* Y3Mg3PtAu2 (P-62m): DFT-r2SCAN average QTAIM atomic volume of Y 16.9 Å³, average QTAIM atomic volume of Mg 7.5 Å³, average QTAIM atomic volume of Pt 45.8 Å³, average QTAIM atomic volume of Au 40.4 Å³
* orthorhombic Cu2FeCl6 (#46): r2SCAN+U+rVV10 average QTAIM atomic volume of Cu 12.9 Å³, average QTAIM atomic volume of Fe 11.0 Å³, average QTAIM atomic volume of Cl 29.7 Å³
* monoclinic Na2Sr3CeO6 (#12): DFT-r2SCAN average QTAIM atomic volume of Na 8.8 Å³, average QTAIM atomic volume of Sr 16.7 Å³, average QTAIM atomic volume of Ce 16.3 Å³, average QTAIM atomic volume of O 17.3 Å³
* ScMgPt2Ga4 (Amm2): DFT-r2SCAN average QTAIM atomic volume of Sc 11.4 Å³, average QTAIM atomic volume of Mg 6.3 Å³, average QTAIM atomic volume of Pt 25.7 Å³, average QTAIM atomic volume of Ga 16.6 Å³
* monoclinic Ti2CoRhAs2 (#6): DFT-r2SCAN average QTAIM atomic volume of Ti 10.2 Å³, average QTAIM atomic volume of Co 13.8 Å³, average QTAIM atomic volume of Rh 18.8 Å³, average QTAIM atomic volume of As 20.2 Å³
* Pd2Pt8Cu (C2/m): DFT-r2SCAN average QTAIM atomic volume of Pd 13.5 Å³, average QTAIM atomic volume of Pt 16.8 Å³, average QTAIM atomic volume of Cu 11.1 Å³
* La3Cu2Ga7 (R-3m): DFT-r2SCAN average QTAIM atomic volume of La 22.6 Å³, average QTAIM atomic volume of Cu 15.4 Å³, average QTAIM atomic volume of Ga 19.3 Å³
* triclinic C8H10ClN3O (#2): r2SCAN+rVV10 average QTAIM atomic volume of C 10.3 Å³, average QTAIM atomic volume of H 4.5 Å³, average QTAIM atomic volume of O 19.8 Å³, average QTAIM atomic volume of N 13.2 Å³, average QTAIM atomic volume of Cl 34.1 Å³
* cubic YScW4 (#216): DFT-r2SCAN average QTAIM atomic volume of Y 14.6 Å³, average QTAIM atomic volume of Sc 11.4 Å³, average QTAIM atomic volume of W 22.3 Å³
* cubic Mg6Ni7Al16 (#225): DFT-r2SCAN average QTAIM atomic volume of Mg 6.8 Å³, average QTAIM atomic volume of Ni 29.1 Å³, average QTAIM atomic volume of Al 11.5 Å³
* tetragonal Ca2Ag4Zn3In (#115): DFT-r2SCAN average QTAIM atomic volume of Ca 15.2 Å³, average QTAIM atomic volume of Ag 24.7 Å³, average QTAIM atomic volume of Zn 19.1 Å³, average QTAIM atomic volume of In 23.5 Å³
* tetragonal PdAuAl2 (#123): DFT-r2SCAN average QTAIM atomic volume of Pd 22.0 Å³, average QTAIM atomic volume of Au 24.5 Å³, average QTAIM atomic volume of Al 6.9 Å³
* Y10C3Bi4 (I4/mmm): r2SCAN+rVV10 average QTAIM atomic volume of Y 17.4 Å³, average QTAIM atomic volume of C 18.9 Å³, average QTAIM atomic volume of Bi 47.0 Å³
* monoclinic SrBe2H6 (#12): DFT-r2SCAN average QTAIM atomic volume of Sr 18.8 Å³, average QTAIM atomic volume of Be 2.0 Å³, average QTAIM atomic volume of H 10.5 Å³
* Ti3Nb2MoB4 (Amm2): DFT-r2SCAN average QTAIM atomic volume of Ti 10.0 Å³, average QTAIM atomic volume of Nb 14.1 Å³, average QTAIM atomic volume of Mo 15.1 Å³, average QTAIM atomic volume of B 11.3 Å³
* Pb2ReF8 (P-1): r2SCAN+rVV10 average QTAIM atomic volume of Pb 20.8 Å³, average QTAIM atomic volume of Re 11.3 Å³, average QTAIM atomic volume of F 12.7 Å³
* monoclinic Sr3Ir2Sn4 (#12): DFT-r2SCAN average QTAIM atomic volume of Sr 20.3 Å³, average QTAIM atomic volume of Ir 28.2 Å³, average QTAIM atomic volume of Sn 32.0 Å³
* triclinic C32H28CuN4O8 (#2): r2SCAN+rVV10 average QTAIM atomic volume of N 12.5 Å³, average QTAIM atomic volume of H 6.5 Å³, average QTAIM atomic volume of Cu 10.4 Å³, average QTAIM atomic volume of C 9.2 Å³, average QTAIM atomic volume of O 15.0 Å³
* triclinic C16H10CdN4O4S2 (#2): r2SCAN+rVV10 average QTAIM atomic volume of Cd 15.2 Å³, average QTAIM atomic volume of C 9.2 Å³, average QTAIM atomic volume of O 15.3 Å³, average QTAIM atomic volume of N 15.3 Å³, average QTAIM atomic volume of H 4.9 Å³, average QTAIM atomic volume of S 26.2 Å³
* BaSr3Ag4 (Pm): DFT-r2SCAN average QTAIM atomic volume of Ba 32.4 Å³, average QTAIM atomic volume of Sr 24.0 Å³, average QTAIM atomic volume of Ag 39.4 Å³
* C2H2AgN3 (P-1): r2SCAN+rVV10 average QTAIM atomic volume of Ag 22.2 Å³, average QTAIM atomic volume of C 8.1 Å³, average QTAIM atomic volume of N 12.6 Å³, average QTAIM atomic volume of H 7.1 Å³
* tetragonal EuZn2Ge2 (#139): DFT-r2SCAN average QTAIM atomic volume of Eu 20.4 Å³, average QTAIM atomic volume of Zn 15.8 Å³, average QTAIM atomic volume of Ge 22.9 Å³
* tetragonal Y3Ru2Ag (#123): DFT-r2SCAN average QTAIM atomic volume of Y 15.3 Å³, average QTAIM atomic volume of Ru 26.2 Å³, average QTAIM atomic volume of Ag 27.8 Å³
* In3TeSe3 (R-3): r2SCAN+rVV10 average QTAIM atomic volume of In 22.5 Å³, average QTAIM atomic volume of Te 37.0 Å³, average QTAIM atomic volume of Se 33.8 Å³
* tetragonal CaAu4Zn2 (#139): DFT-r2SCAN average QTAIM atomic volume of Ca 12.8 Å³, average QTAIM atomic volume of Au 22.4 Å³, average QTAIM atomic volume of Zn 12.7 Å³
* cubic Ca4IrGa12 (#229): DFT-r2SCAN average QTAIM atomic volume of Ca 13.2 Å³, average QTAIM atomic volume of Ir 25.3 Å³, average QTAIM atomic volume of Ga 20.6 Å³
* EuScGe2O7 (C2): DFT-r2SCAN average QTAIM atomic volume of Eu 15.7 Å³, average QTAIM atomic volume of Sc 8.7 Å³, average QTAIM atomic volume of Ge 7.7 Å³, average QTAIM atomic volume of O 15.3 Å³
* HfNI (R-3m): r2SCAN+rVV10 average QTAIM atomic volume of Hf 11.6 Å³, average QTAIM atomic volume of N 13.7 Å³, average QTAIM atomic volume of I 36.4 Å³
* tetragonal HoSF (#129): DFT-r2SCAN average QTAIM atomic volume of Ho 13.4 Å³, average QTAIM atomic volume of S 23.1 Å³, average QTAIM atomic volume of F 10.9 Å³
* orthorhombic SnSiP (#63): r2SCAN+rVV10 average QTAIM atomic volume of Sn 26.8 Å³, average QTAIM atomic volume of Si 14.7 Å³, average QTAIM atomic volume of P 26.7 Å³
* tetragonal NbW (#129): DFT-r2SCAN average QTAIM atomic volume of Nb 15.1 Å³, average QTAIM atomic volume of W 18.4 Å³
* tetragonal CsPdPS4 (#140): r2SCAN+rVV10 average QTAIM atomic volume of Cs 37.6 Å³, average QTAIM atomic volume of Pd 23.9 Å³, average QTAIM atomic volume of P 10.7 Å³, average QTAIM atomic volume of S 31.9 Å³